DFT results

Compound & Space group & Method & Remark & Result \\
\hline
hexagonal Ca$_5$(PO$_4$)$_3$F & P6$_3$/m, No. 176 & DFT-LDA & - & conventional cell volume (42 atoms) 495.2 Å³ \\
ScSiSe3 & P-31m & HSE06+D3 & - & conventional cell volume 249.0 Å³; number of atoms in the cell 10 \\
trigonal Ca$_2$NH & P-3m1, No. 164 & HSE06 hybrid DFT & - & conventional cell volume 65.31 Å³; number of formula units Z 1; volume per atom 16.33 Å³ \\
trigonal silver titanium fluoride Ag$_2$TiF$_6$ & P-31m, No. 162 & LDA+U & doubtful: it relaxed to a cell whose proportions differ from the given one's by over 8% & conventional cell volume (Z = 1) 120.4 Å³ \\
Ruddlesden–Popper Sr$_3$Ti$_2$O$_7$ & - & r2SCAN meta-GGA & - & conventional cell volume (24 atoms) 309.8 Å³ \\
MgCd3Cu2O6 & P3m1 & DFT (PBEsol) & - & conventional cell volume 161.3 Å³; number of formula units Z 1 \\
tetragonal yttrium scandium niobium oxide YScNb$_2$O$_8$ & I-4, No. 82 & MACE-MPA-0 (machine-learned potential) & - & conventional cell volume (24 atoms) 292.3 Å³; volume per atom 12.18 Å³ \\
orthorhombic Ta-Nb-Al compound TaNbAl$_6$ & Amm2, No. 38 & r2SCAN meta-GGA & - & conventional cell volume 753.5 Å³; number of formula units Z 6; volume per atom 15.70 Å³ \\
cubic tin oxide SnO$_2$ & Fd-3m, No. 227 & PBEsol+SOC & - & conventional cell volume 691.3 Å³; number of atoms in the cell 24; volume per atom 28.80 Å³ \\
Nb3AsP2 & Fdd2 & PET-MAD-S 1.6 (machine-learned potential) & - & conventional cell volume 792.0 Å³; number of formula units Z 8 \\
tetragonal lanthanum nickel rhodium arsenide La$_2$NiRh$_3$As$_4$ & P-4m2, No. 115 & r2SCAN meta-GGA & - & conventional cell volume 183.9 Å³; number of atoms in the cell 10; volume per atom 18.39 Å³ \\
hexagonal calcium manganese aluminum silicide Ca$_3$MnAl$_2$Si$_3$ & P6$_3$/mmc, No. 194 & DFT (PBE) & - & conventional cell volume 400.3 Å³; number of formula units Z 2 \\
BaLaIn2 & P4/mmm & r2SCAN meta-GGA & - & conventional cell volume 138.9 Å³; number of atoms in the cell 4; volume per atom 34.74 Å³ \\
orthorhombic titanium tantalum silicide TiTaSi$_4$ & F222, No. 22 & DFT (PBEsol) & - & conventional cell volume 337.6 Å³; number of atoms in the cell 24 \\
monoclinic ordered MgSn$_{2.5}$Ge$_{0.5}$O$_4$ & Pm, No. 6 & WC & - & conventional cell volume (16 atoms) 243.0 Å³ \\
Mg2Zn5O7 & R3m & DFT-LDA & - & conventional cell volume (hexagonal axes, Z = 3) 486.3 Å³ \\
CaGe2Zn2 & I4/mmm & HSE12 & - & conventional cell volume (Z = 2) 195.5 Å³; volume per atom 19.55 Å³ \\
monoclinic CaGe$_4$O$_9$ & C2, No. 5 & r2SCAN meta-GGA & - & conventional cell volume (28 atoms) 339.4 Å³; volume per atom 12.12 Å³ \\
rhombohedral BaSr$_2$H$_3$O$_3$Br$_3$ & R3, No. 146 & DFT-LDA & - & conventional cell volume (hexagonal axes, 36 atoms) 672.1 Å³; volume per atom 18.67 Å³ \\
hexagonal lithium zirconium carbide LiZr$_3$C$_2$ & P6$_3$/mmc, No. 194 & DFT (PBEsol) & - & conventional cell volume (Z = 2) 201.8 Å³; volume per atom 16.81 Å³ \\
monoclinic BaAg(SO$_4$)$_2$ & C2/m, No. 12 & r2SCAN meta-GGA & - & conventional cell volume (24 atoms) 362.6 Å³; volume per atom 15.11 Å³ \\
Rb3SbO4 & Imm2 & DFT (PBEsol) & - & conventional cell volume 385.1 Å³; number of atoms in the cell 16; volume per atom 24.07 Å³ \\
SrAuGe3 & I4mm & DFT (PBE) & - & conventional cell volume 223.9 Å³; number of atoms in the cell 10 \\
monoclinic ordered BiBr$_2$I$_{0.5}$Cl$_{0.5}$ & Cm, No. 8 & DFT-LDA & - & conventional cell volume 540.4 Å³; number of atoms in the cell 16 \\